Simulation summary

## Y3Pt7Ge2 (Cmmm)
r2SCAN results
orbital-resolved DOS at E_F for Y 4d (eV⁻¹ per Y atom): 0.44
orbital-resolved DOS at E_F for Pt 5d (eV⁻¹ per Pt atom): 0.22
orbital-resolved DOS at E_F for Ge 4s (eV⁻¹ per Ge atom): 0.039
orbital-resolved DOS at E_F for Ge 4p (eV⁻¹ per Ge atom): 0.31

## V2CrPd9 (P4/mmm)
r2SCAN results
orbital-resolved DOS at E_F for V 3d (eV⁻¹ per V atom): 1.65
orbital-resolved DOS at E_F for Cr 3d (eV⁻¹ per Cr atom): 0.90
orbital-resolved DOS at E_F for Pd 4d (eV⁻¹ per Pd atom): 0.57

## La2FeAuN (P4/mmm)
r2SCAN results
orbital-resolved DOS at E_F for La 5d (eV⁻¹ per La atom): 0.71
orbital-resolved DOS at E_F for La 4f (eV⁻¹ per La atom): 0.090
orbital-resolved DOS at E_F for Fe 3d (eV⁻¹ per Fe atom): 0.43
orbital-resolved DOS at E_F for Au 5d (eV⁻¹ per Au atom): 0.095
orbital-resolved DOS at E_F for N 2p (eV⁻¹ per N atom): 0.044

## Mn2WAl (P4/mmm)
r2SCAN results
orbital-resolved DOS at E_F for Mn 3d (eV⁻¹ per Mn atom): 0.47
orbital-resolved DOS at E_F for W 5d (eV⁻¹ per W atom): 0.59
orbital-resolved DOS at E_F for Al 3p (eV⁻¹ per Al atom): 0.15

## Ag2Au5Ge2 (P-1)
r2SCAN results
orbital-resolved DOS at E_F for Ag 4d (eV⁻¹ per Ag atom): 0.034
orbital-resolved DOS at E_F for Au 5d (eV⁻¹ per Au atom): 0.067
orbital-resolved DOS at E_F for Ge 4s (eV⁻¹ per Ge atom): 0.060
orbital-resolved DOS at E_F for Ge 4p (eV⁻¹ per Ge atom): 0.33

## Dy3Ni6Si2 (Im-3m)
r2SCAN results
orbital-resolved DOS at E_F for Dy 5d (eV⁻¹ per Dy atom): 0.18
orbital-resolved DOS at E_F for Ni 3d (eV⁻¹ per Ni atom): 0.26
orbital-resolved DOS at E_F for Si 3p (eV⁻¹ per Si atom): 0.25

## Mg5CuAg2 (Pbam)
r2SCAN results
orbital-resolved DOS at E_F for Cu 3d (eV⁻¹ per Cu atom): 0.048
orbital-resolved DOS at E_F for Ag 4d (eV⁻¹ per Ag atom): 0.023

## ScMgPd (Cmcm)
r2SCAN results
orbital-resolved DOS at E_F for Sc 3d (eV⁻¹ per Sc atom): 1.14
orbital-resolved DOS at E_F for Pd 4d (eV⁻¹ per Pd atom): 0.11

## Hf4Ir7Ge6 (Im-3m)
r2SCAN results
orbital-resolved DOS at E_F for Hf 5d (eV⁻¹ per Hf atom): 0.27
orbital-resolved DOS at E_F for Ir 5d (eV⁻¹ per Ir atom): 0.21
orbital-resolved DOS at E_F for Ge 4s (eV⁻¹ per Ge atom): 0.030
orbital-resolved DOS at E_F for Ge 4p (eV⁻¹ per Ge atom): 0.069

## Pt5Cu6Au (Cmmm)
r2SCAN results
orbital-resolved DOS at E_F for Pt 5d (eV⁻¹ per Pt atom): 0.55
orbital-resolved DOS at E_F for Cu 3d (eV⁻¹ per Cu atom): 0.26
orbital-resolved DOS at E_F for Au 5d (eV⁻¹ per Au atom): 0.13

## FeBON (P4/nmm)
r2SCAN results
orbital-resolved DOS at E_F for Fe 3d (eV⁻¹ per Fe atom): 0.25
orbital-resolved DOS at E_F for B 2p (eV⁻¹ per B atom): 0.047
orbital-resolved DOS at E_F for O 2p (eV⁻¹ per O atom): 0.002
orbital-resolved DOS at E_F for N 2p (eV⁻¹ per N atom): 0.006

## ZrZn2Ga (P4/mmm)
r2SCAN results
orbital-resolved DOS at E_F for Zr 4d (eV⁻¹ per Zr atom): 0.79
orbital-resolved DOS at E_F for Zn 3d (eV⁻¹ per Zn atom): 0.010
orbital-resolved DOS at E_F for Ga 4s (eV⁻¹ per Ga atom): 0.004
orbital-resolved DOS at E_F for Ga 4p (eV⁻¹ per Ga atom): 0.15